Calculations on BBaCuLaO5 [P4bm, #100] with GW (G₀W₀@r2SCAN) yield a Z(VBM) of 0.71 and a Z(CBM) of 0.68.

With GW (G₀W₀@r2SCAN), we obtain for Ag2BaGeSe4 [I222, #23] a Z(VBM) of 0.77 and a Z(CBM) of 0.79.